DFT results

Crystal  Space group  Method  Result
PtCu  P4/mmm  DFT-PBE  volume of the unit cell 83.07 Å³; number of formula units Z 3; volume per atom 13.84 Å³
V9W4  R-3m  DFT-r2SCAN  unit cell volume (hexagonal axes, 39 atoms) 551.5 Å³
CsTlBr2  P-3m1  SCAN  volume of the unit cell (4 atoms) 168.1 Å³; volume per atom 42.04 Å³
GaInAsP  Cc  DFT-r2SCAN  unit cell volume 385.5 Å³; number of formula units Z 4
Ni3Sn-type LaAl3  P63/mmc  vdW-DF-cx  volume of the conventional unit cell (Z = 2) 175.3 Å³; volume per atom 21.91 Å³
LaSb<sub>2</sub>  P4/nmm  PET-OMat-S (machine-learned potential)  conventional cell volume (Z = 2) 183.9 Å³
Sn<sub>2</sub>Ag<sub>2</sub>Ni<sub>3</sub>Pd  Pm  revPBE  unit cell volume 128.7 Å³; number of formula units Z 1
SnGe3O8  Cmmm  DFT-PBE  conventional cell volume 258.2 Å³; number of atoms in the cell 24
Ga<sub>5</sub>AlN<sub>5</sub>As  P-6m2  rev-vdW-DF2  cell volume 174.4 Å³; number of atoms in the cell 12
TmFe12B6  R-3m  DFT-PBE  unit cell volume (hexagonal axes) 580.8 Å³; number of formula units Z 3; volume per atom 10.19 Å³
Rb<sub>2</sub>Te  P-62m  r2SCAN+rVV10  unit cell volume (Z = 3) 406.4 Å³; volume per atom 45.16 Å³
InGa<sub>4</sub>As<sub>5</sub>  R3m  PBE+D3(BJ)  conventional cell volume (hexagonal axes) 737.5 Å³; number of formula units Z 3; volume per atom 24.58 Å³